Calculated properties

[HSE06 hybrid DFT] orthorhombic iron dinitride (FeN2) (Pnnm, no. 58), using the RuN2 cell parameters (remark: doubtful): lowest optical phonon at the zone centre (negative if imaginary) = -1122 cm⁻¹
[r2SCAN meta-GGA] rhombohedral KIrS2 (R3m, no. 160): lowest optical phonon at the zone centre (negative if imaginary) = 106.8 cm⁻¹, mean electronic relative permittivity = 7.738, long-wavelength refractive index (mean over directions) = 2.782
[r2SCAN meta-GGA] rhombohedral Y2ZnCo3 (R-3m, no. 166) (remark: doubtful: it relaxed to a cell whose proportions differ from the given one's by over 8%): lowest optical phonon at the zone centre (negative if imaginary) = 109.0 cm⁻¹
[MACE-MPA-0 (machine-learned potential)] orthorhombic VW3CN3 (Amm2, no. 38): lowest optical phonon at the zone centre (negative if imaginary) = 116.6 cm⁻¹
[HSE06 hybrid DFT] tetragonal TaMo2Ga (P4/mmm, no. 123): lowest optical phonon at the zone centre (negative if imaginary) = 148.1 cm⁻¹
[r2SCAN meta-GGA] trigonal ordered La3CuSi0.5Ge0.5Se7 (P3, no. 143), -3.6% [1-100] uniaxial strain, lateral dimensions fixed: lowest optical phonon at the zone centre (negative if imaginary) = 42.12 cm⁻¹
[r2SCAN meta-GGA] tetragonal Zr8LiPdAg2 (I4/mmm, no. 139), shear strain of +1.5% between the [100] and [001] directions: lowest optical phonon at the zone centre (negative if imaginary) = 31.65 cm⁻¹
[DFT (PBEsol)] rhombohedral RbOsF6 (R-3, no. 148), using the KOsF6 cell parameters: lowest optical phonon at the zone centre (negative if imaginary) = 71.59 cm⁻¹
[HSE06 hybrid DFT] cubic MgZnGa (F-43m, no. 216): lowest optical phonon at the zone centre (negative if imaginary) = 148.7 cm⁻¹
[r²SCAN+D3(BJ)] hexagonal YFI2 (P63/mmc, no. 194), biaxially strained by -1.5% in the (11-20) plane: lowest optical phonon at the zone centre (negative if imaginary) = 17.59 cm⁻¹
[r2SCAN meta-GGA] CaZn2Al2 (P4/mmm): lowest optical phonon at the zone centre (negative if imaginary) = 135.0 cm⁻¹, resistivity from phonons at 300 K (in the basal plane) = 7.715 μΩ cm, resistivity from phonons at 300 K (along c) = 11.60 μΩ cm, electron-phonon coupling constant λ = 0.285, electrons' mean free path at 300 K = 16.25 nm
[GFN1-xTB (tight binding)] rhombohedral B4PAs2Sb (R3m, no. 160), biaxially strained by +1% in the (11-20) plane: lowest optical phonon at the zone centre (negative if imaginary) = 78.50 cm⁻¹
[DFT (PBEsol)] tetragonal BeMgSn2As4 (I-42m, no. 121): lowest optical phonon at the zone centre (negative if imaginary) = 68.22 cm⁻¹
[DFT (PBEsol)] Zn6S3Se2Te (R3m): lowest optical phonon at the zone centre (negative if imaginary) = 30.60 cm⁻¹, mean lattice thermal conductivity at 300 K = 9.681 W/(m K), lattice thermal conductivity across the c axis at 300 K = 11.14 W/(m K), lattice thermal conductivity along the c axis at 300 K = 6.766 W/(m K), mean lattice thermal conductivity at 300 K with a single isotope of each element = 10.04 W/(m K)
[r2SCAN meta-GGA] HfNi2P2 (P-3m1): lowest optical phonon at the zone centre (negative if imaginary) = 138.3 cm⁻¹
[DFT (PBEsol)] cubic TaFe4Au (F-43m, no. 216): lowest optical phonon at the zone centre (negative if imaginary) = 132.0 cm⁻¹
[HSE06 hybrid DFT] monoclinic ZnTeO4 (P2/c, no. 13): lowest optical phonon at the zone centre (negative if imaginary) = 103.6 cm⁻¹
[DFT (PBEsol)] AlB2P2As (Imm2), +0.5% biaxial strain in the (100) plane: lowest optical phonon at the zone centre (negative if imaginary) = 109.0 cm⁻¹
[DFT (PBEsol)] tetragonal MgScZr (I4mm, no. 107): lowest optical phonon at the zone centre (negative if imaginary) = 181.0 cm⁻¹, resistivity from phonons at 300 K (in the basal plane) = 36.04 μΩ cm, resistivity from phonons at 300 K (along c) = 44.67 μΩ cm, electron-phonon coupling constant λ = 0.336, electrons' mean free path at 300 K = 6.189 nm
[MACE-MPA-0 (machine-learned potential)] Ce2NBi (P4/nmm): lowest optical phonon at the zone centre (negative if imaginary) = 40.21 cm⁻¹
[PET-OMat-S (machine-learned potential)] hexagonal Hf2ZnN (P63/mmc, no. 194), external pressure of 1.5 GPa: lowest optical phonon at the zone centre (negative if imaginary) = 40.12 cm⁻¹
[DFT (PBEsol)] hexagonal ordered Ca2NCl0.5I0.5 (P-6m2, no. 187), external pressure of 8 GPa: lowest optical phonon at the zone centre (negative if imaginary) = 81.99 cm⁻¹
[r²SCAN+D4] Au2AlBSe4 (I-4): lowest optical phonon at the zone centre (negative if imaginary) = -28.97 cm⁻¹
[DFT (PBEsol)] Mo2PtNi (I4/mmm): lowest optical phonon at the zone centre (negative if imaginary) = 138.6 cm⁻¹, resistivity from phonons at 300 K (in the basal plane) = 19.25 μΩ cm, resistivity from phonons at 300 K (along c) = 21.66 μΩ cm, electron-phonon coupling constant λ = 0.577, electrons' mean free path at 300 K = 4.746 nm
[r2SCAN meta-GGA] rhombohedral ordered Cd0.2Hg0.4Zn0.4Se (R3m, no. 160): lowest optical phonon at the zone centre (negative if imaginary) = 17.77 cm⁻¹
[PET-OMat-S (machine-learned potential)] monoclinic CrBiO4 (C2/c, no. 15): lowest optical phonon at the zone centre (negative if imaginary) = 46.22 cm⁻¹
[DFT (PBEsol)] rhombohedral CsInO2 (R3m, no. 160): lowest optical phonon at the zone centre (negative if imaginary) = 58.49 cm⁻¹, mean electronic relative permittivity = 4.659, lattice thermal conductivity across the c axis at 300 K = 7.380 W/(m K), long-wavelength refractive index (mean over directions) = 2.159, birefringence (extraordinary less ordinary index) = -0.053
[CHGNet 0.3.0+D3(BJ) (machine-learned potential)] rhombohedral ordered Mg0.4Hg0.2Zn0.4O (R3m, no. 160), external pressure of 12 GPa: lowest optical phonon at the zone centre (negative if imaginary) = -63.68 cm⁻¹
[DFT (PBEsol)] ZrPtPd2 (P4/mmm): lowest optical phonon at the zone centre (negative if imaginary) = 132.0 cm⁻¹, resistivity from phonons at 300 K (in the basal plane) = 11.80 μΩ cm, resistivity from phonons at 300 K (along c) = 12.81 μΩ cm, electron-phonon coupling constant λ = 0.081, electrons' mean free path at 300 K = 63.05 nm
[DFT (PBEsol)] rhombohedral Al5NAs4 (R3m, no. 160): lowest optical phonon at the zone centre (negative if imaginary) = 47.68 cm⁻¹
[DFT (PBEsol)] KLiZnTe2 (I-4m2): lowest optical phonon at the zone centre (negative if imaginary) = 69.51 cm⁻¹, mean electronic relative permittivity = 6.398, mean lattice thermal conductivity at 300 K = 1.066 W/(m K), lattice thermal conductivity across the c axis at 300 K = 1.283 W/(m K), lattice thermal conductivity along the c axis at 300 K = 0.631 W/(m K), mean lattice thermal conductivity at 300 K with a single isotope of each element = 1.088 W/(m K)
[r2SCAN meta-GGA] InAlN2 (R-3m), +3.6% biaxial strain in the (0001) plane: lowest optical phonon at the zone centre (negative if imaginary) = 171.5 cm⁻¹